ScPtGe (Pnma, no. 62); r²SCAN; states at Fermi level with spin-orbit coupling: 0.36 per eV per atom